{"formula": "In6Sb3Te2Se", "sg": "C2/m", "xc": "PBEsol", "conventional cell volume [Å³]": 658.3, "number of formula units Z": 2}
{"formula": "Mo2Mn21C6", "sg": "Fm-3m", "xc": "r²SCAN", "unit-cell volume (Z = 4) [Å³]": 1223, "volume per atom [Å³]": 10.54}
{"formula": "LiAgPbMnCl6", "sg": "R3", "xc": "r²SCAN+rVV10", "conventional cell volume (hexagonal axes) [Å³]": 731.4, "number of formula units Z": 3}
{"formula": "ScTaP", "sg": "P4/nmm", "xc": "MACE-MPA-0 (machine-learned potential)", "conventional cell volume (6 atoms) [Å³]": 104.4}
{"formula": "Rb₆Cs₂TeSe₃", "sg": "#42", "xc": "N12", "unit cell volume (48 atoms) [Å³]": 2266}
{"formula": "cupric oxide", "sg": "#55", "xc": "r²SCAN+U", "unit cell volume [Å³]": 336.0, "number of atoms in the cell": 32}
{"formula": "Dy2Mo3O12", "sg": "P-421m", "xc": "HSE06", "cell volume V (Z = 2) [Å³]": 574.3}
{"formula": "VNbN", "sg": "#129", "xc": "AM05", "unit cell volume (6 atoms) [Å³]": 68.18, "volume per atom [Å³]": 11.36}
{"formula": "Ti₃Si₂B₂", "sg": "#164", "xc": "r²SCAN", "volume of the unit cell (Z = 1) [Å³]": 86.73}
{"formula": "SrGeAs2", "sg": "P3m1", "xc": "PBE+D3(BJ)", "conventional cell volume (Z = 1) [Å³]": 124.6}
{"formula": "PrNd3", "sg": "I4/mmm", "xc": "r²SCAN", "conventional cell volume (Z = 2) [Å³]": 286.6, "volume per atom [Å³]": 35.82}
{"formula": "Hf2Ru", "sg": "I4/mmm", "xc": "r²SCAN", "volume of the unit cell (6 atoms) [Å³]": 110.1}